Simulation summary

At the r2SCAN level, Ti$_{3}$Ag$_{3}$Pd$_{2}$ (R-3m, no. 166) shows a conventional cell volume (hexagonal axes) of 393.4 Å³ and a number of formula units Z of 3.
At the SevenNet-0 (machine-learned potential) level, CaAl2Ge2 (P-3m1) shows a conventional cell volume (5 atoms) of 110.1 Å³ and a volume per atom of 22.02 Å³.